1. Be2CuF6 (C2/c, #15): r2SCAN+U cell volume V (36 atoms) 396.0 Å³
2. Be7Cu16PbGe7SiTe32 (P1, #1): HSEsol volume of the unit cell 1623 Å³, number of atoms in the cell 64, volume per atom 25.36 Å³